Task: estimate the GGA-PBEsol result for LaCrO3 [Pm-3m] (remark: not the ground state).
Answer: magnetic moment 2.99 μB per formula unit

Q: What does r²SCAN give for SnAgF$_6$ [P$\bar{1}$]?
A: The net moment is 0.00 μB/formula unit.